First-principles data

PbFCl-type BaFCl; r²SCAN+D3(BJ); conventional cell volume: 138.5 Å³; number of formula units Z: 2
Ge4Sb2Te7 [R-3m]; r²SCAN+rVV10; unit cell volume (hexagonal axes): 1121 Å³; number of formula units Z: 3
InAlBi2 [#143]; r²SCAN+rVV10; volume of the unit cell: 2307 Å³; number of formula units Z: 18; volume per atom: 32.04 Å³
ZnIn [P21/m]; r²SCAN; volume of the conventional unit cell (Z = 2): 83.08 Å³
Ba2Pd [#62]; GGA-PBEsol; volume of the unit cell (Z = 4): 420.6 Å³
Ba2NiRh [R3m]; r²SCAN+rVV10; unit cell volume (hexagonal axes, 12 atoms): 396.0 Å³
PdF3 [P321]; GGA-PBEsol; conventional cell volume (Z = 3): 180.0 Å³
HfZrMoIr [F-43m]; GGA-PBEsol; volume of the unit cell: 276.1 Å³; number of formula units Z: 4
NpBi2 [#64]; r²SCAN; unit cell volume: 757.9 Å³; number of atoms in the cell: 24; volume per atom: 31.58 Å³
InAlO3 [#194]; GGA-PBE; conventional cell volume: 112.4 Å³; number of formula units Z: 2
RbAu (rubidium auride) [#221]; GGA-PBEsol; unit-cell volume: 65.81 Å³; number of formula units Z: 1
Al4GeC4 [#186]; r²SCAN+rVV10; unit cell volume (Z = 2): 207.9 Å³
TaTiV3Cu [#160]; GGA-PBEsol; cell volume V (hexagonal axes, 18 atoms): 254.3 Å³
HgGeSe [Pmmn]; r²SCAN (remark: doubtful: it relaxed to a cell whose proportions differ from the given one's by over 8%); unit cell volume (Z = 2): 164.7 Å³
PbCu2SiTe4 [#23]; PET-OMat-S (machine-learned potential); unit-cell volume (Z = 2): 459.3 Å³
Cu2Ni2VW3O16 [#1]; r²SCAN; volume of the conventional unit cell: 247.9 Å³; number of formula units Z: 1